PET-MAD-S 1.6 (machine-learned potential) gives strontium magnesium tetrafluoride (P4/mmm, tetragonal) a unit cell volume (Z = 1) of 77.82 Å³.
PBEsol gives zinc blende magnesium selenide (F-43m, cubic) a unit cell volume of 209.2 Å³, a number of atoms in the cell of 8 and a volume per atom of 26.14 Å³.
r2SCAN gives WRh5Al4 (P4/mmm, tetragonal) a unit cell volume of 134.5 Å³ and a number of atoms in the cell of 10.
r2SCAN gives vanadium dioxide fluoride (Cc, monoclinic) a unit cell volume (Z = 4) of 194.4 Å³.